PBEsol+DMFT gives VSn2 in P6222 an electronic heat capacity coefficient γ of 18.153 mJ/(mol K²).